Computed values

DFT-r2SCAN predicts that FeZn4Cu10Ge5S20 [#5] has a formation energy relative to the convex hull of 4 meV atom⁻¹, an E_coh per atom of 3.74 eV/atom and a crystallographic density Dx of 4.39 g/cc. DFT-r2SCAN predicts that V2U2Cs4O13 [#59] has a formation energy relative to the convex hull of 0.0 meV atom⁻¹, an E_coh per atom of 5.70 eV/atom, a crystallographic density Dx of 5.27 g/cc and a SOC-corrected formation energy of -2.863 eV/atom. r2SCAN+U predicts that FeCdTlF6 [#163] has a formation energy relative to the convex hull of 47 meV atom⁻¹, a crystallographic density Dx of 5.06 g/cc and a SOC-corrected formation energy of -2.399 eV/atom. r2SCAN+rVV10 predicts that Bi2Ba4As [#12] has a formation energy relative to the convex hull of 74 meV atom⁻¹, an E_coh per atom of 3.61 eV/atom and a crystallographic density Dx of 6.08 g/cc. DFT-r2SCAN gives HoSmO2Se [#11] (remark: 4f levels left out) a formation energy relative to the convex hull of 9 meV atom⁻¹ and a crystallographic density Dx of 7.43 g/cc. Experiment gives ZrSe2 (P-3m1) a cohesive energy of 5.09 eV per atom (heats of formation) and a density of 5.47 g/cm³. r2SCAN+rVV10 predicts that CdI2-type zirconium diselenide has a formation energy relative to the convex hull of 0.0 meV atom⁻¹, an E_coh per atom of 5.36 eV/atom and a crystallographic density Dx of 5.38 g/cc. In experiments on Na2Sn(OH)6 (R-3), the density is 3.06 g/cm³. r2SCAN+rVV10 predicts that sodium stannate trihydrate [#148] has a formation energy relative to the convex hull of 8 meV atom⁻¹, an E_coh per atom of 3.91 eV/atom, a crystallographic density Dx of 3.19 g/cc and a SOC-corrected formation energy of -1.456 eV/atom. r2SCAN+rVV10 gives SnCaSe2 [#166] a formation energy relative to the convex hull of 73 meV atom⁻¹, an E_coh per atom of 4.11 eV/atom, a crystallographic density Dx of 4.91 g/cc and a SOC-corrected formation energy of -1.327 eV/atom. r2SCAN+rVV10 gives C9H12O5 [#4] a formation energy relative to the convex hull of 193 meV atom⁻¹, an E_coh per atom of 4.74 eV/atom and a crystallographic density Dx of 1.52 g/cc. r2SCAN+rVV10 gives CsKFe2S4 [C2] a formation energy relative to the convex hull of 14 meV atom⁻¹, an E_coh per atom of 4.03 eV/atom and a crystallographic density Dx of 3.20 g/cc. r2SCAN+U gives SrMgMnP2O8 [#2] a formation energy relative to the convex hull of 15 meV atom⁻¹ and a crystallographic density Dx of 3.77 g/cc. DFT-r2SCAN predicts that TiMnLa2S6 [#14] has a formation energy relative to the convex hull of 0.0 meV atom⁻¹, an E_coh per atom of 5.30 eV/atom and a crystallographic density Dx of 4.42 g/cc. r2SCAN+U+rVV10 predicts that Cu2SrCsCl6 [#2] has a formation energy relative to the convex hull of 59 meV atom⁻¹ and a crystallographic density Dx of 3.48 g/cc. In experiments on NaMnFe2P3O12 (C2/c), the density is 3.62 g/cm³ (alluaudite, calculated from X-ray cell). r2SCAN+U gives alluaudite NaMnFe2P3O12 a formation energy relative to the convex hull of 0.0 meV atom⁻¹ and a crystallographic density Dx of 3.58 g/cc. r2SCAN+rVV10 predicts that AuK6I5 [#12] has a formation energy relative to the convex hull of 27 meV atom⁻¹, an E_coh per atom of 2.81 eV/atom, a crystallographic density Dx of 3.53 g/cc and a SOC-corrected formation energy of -1.405 eV/atom. DFT-r2SCAN gives PaSc2NaO6 [#146] a formation energy relative to the convex hull of 89 meV atom⁻¹, an E_coh per atom of 6.77 eV/atom, a crystallographic density Dx of 5.59 g/cc and a SOC-corrected formation energy of -3.521 eV/atom. r2SCAN+rVV10 predicts that LiTlPaCl6 [P-31c] has a formation energy relative to the convex hull of 23 meV atom⁻¹, an E_coh per atom of 4.09 eV/atom, a crystallographic density Dx of 4.03 g/cc and a SOC-corrected formation energy of -1.987 eV/atom. r2SCAN+rVV10 predicts that BiAg2Cs3Br8 [#164] has a formation energy relative to the convex hull of 81 meV atom⁻¹, an E_coh per atom of 2.86 eV/atom, a crystallographic density Dx of 4.54 g/cc and a SOC-corrected formation energy of -1.182 eV/atom. DFT-r2SCAN predicts that ErU2O2S3 [I4/mmm] (remark: 4f levels left out) has a formation energy relative to the convex hull of 0.0 meV atom⁻¹, a crystallographic density Dx of 8.30 g/cc and a μ_net without 4f moments of 4.89 μB per formula unit. r2SCAN+rVV10 predicts that Tl2HgBr4 [C2/m] has a formation energy relative to the convex hull of 27 meV atom⁻¹, an E_coh per atom of 2.40 eV/atom, a crystallographic density Dx of 6.85 g/cc and a SOC-corrected formation energy of -0.719 eV/atom. r2SCAN+rVV10 gives KCdPuBr6 [P-31c] a formation energy relative to the convex hull of 49 meV atom⁻¹, an E_coh per atom of 3.27 eV/atom, a crystallographic density Dx of 4.60 g/cc and a SOC-corrected formation energy of -1.610 eV/atom. r2SCAN+rVV10 gives Ag2RaGeSe4 [#23] a formation energy relative to the convex hull of 0.0 meV atom⁻¹, an E_coh per atom of 3.68 eV/atom, a crystallographic density Dx of 6.30 g/cc and a SOC-corrected formation energy of -0.814 eV/atom. DFT-r2SCAN gives UCaNa2S4 [#119] a formation energy relative to the convex hull of 29 meV atom⁻¹, an E_coh per atom of 4.56 eV/atom, a crystallographic density Dx of 4.09 g/cc and a SOC-corrected formation energy of -1.874 eV/atom. DFT-r2SCAN gives AlMgON [#29] a formation energy relative to the convex hull of 85 meV atom⁻¹, an E_coh per atom of 5.45 eV/atom and a crystallographic density Dx of 3.04 g/cc.